At the r²SCAN level, Al4RuNi3 [P4/mmm, #123] shows a shear modulus G of 96.2 GPa, a tensile modulus of 246 GPa, a Poisson's coefficient ν of 0.28, a ρ of 6.56 g/cm3, a hydrostatic bulk modulus of 185 GPa and a universal anisotropy of 0.65.

At the G0W0 with the Bethe-Salpeter equation (from r²SCAN) level, ordered Mg0.8Zn0.2O [C2/m, #12] shows a lowest direct exciton energy (G0W0+BSE) of 6.41 eV and a calculated electron–hole binding energy counted in the optical gap E_opt of 0.64 eV.

At the r²SCAN level, CuLaP2 [P4/nmm, #129] shows a Re(ε) at 633 nm of 5.4 and an Im(ε) at 633 nm of 9.3.

At the r²SCAN level, ZrNiLa2S5 [Cmc21, #36] shows a lanthanum 5d occupation number per atom of 1.8, a lanthanum 4f occupation number per atom of 0.2, an EF-referenced center of mass of the occupied La 4f partial DOS of -2.71 eV, a nickel 3d occupation number per atom of 8.8, an EF-referenced center of mass of the occupied Ni 3d partial DOS of -1.63 eV and a zirconium 4d occupation number per atom of 2.8.

According to PET-OMAD-S (machine-learned potential), AuPt5 [P4/mmm, #123] (at 15 GPa) has a frequency of the lowest Γ-point optical mode (negative values denote imaginary frequencies) of 52.65 cm-1.

At the r²SCAN level, B2 OsTi [Pm-3m, #221] shows a Bader volume averaged over Ti sites of 8.6 Å3 and a Bader volume averaged over Os sites of 20.7 Å3.

At the r²SCAN+rVV10 with HSE06 band edges level, the point defect P_Se in AsSe2 [C2, #5] (4c lattice site at (0.03, 0.28, 0.93) in reduced coordinates) shows a transition level (+1/-1) above Ev of 0.44 eV and a transition level (+1/-1) below Ec of 1.32 eV.

At the r²SCAN level, Sr2AgAu4Ga3 [P-4m2] shows a DOS at the Fermi level of 0.40 per eV per atom.